Calculated properties

r2SCAN+rVV10 gives monoclinic Ba$_2$Cu$_2$ThTe$_5$ (C2/m, #12) an energy of the cheapest swap of two unlike atoms of 1.30 eV.